First-principles data

Task: estimate the CHGNet 0.3.0 (machine-learned potential) result for ZrSi$_2$O$_6$ (space group C2).
Answer: conventional cell volume 308.5 Å³ and number of atoms in the cell 18

Q: What does PET-MAD-S 1.6 (machine-learned potential) give for PtIn2 (space group Fm-3m)?
A: The conventional cell volume is 263.1 Å³ and the number of formula units Z is 4.

Task: estimate the r2SCAN meta-GGA result for Fe$_2$Co (space group P4/nmm).
Answer: conventional cell volume 136.7 Å³, number of formula units Z 4 and volume per atom 11.39 Å³

Task: estimate the GGA-PBE result for WTeO$_6$ (space group P4mm).
Answer: conventional cell volume 111.3 Å³ and number of atoms in the cell 8